Calculations on CeGaO3 (cerium gallate) (#221) with PBEsol+D3 yield a unit-cell volume of 57.69 Å³ and a number of formula units Z of 1.
Calculations on ScAgV$_{2}$O$_{7}$ (C2) with PBEsol yield a unit-cell volume (Z = 2) of 297.8 Å³.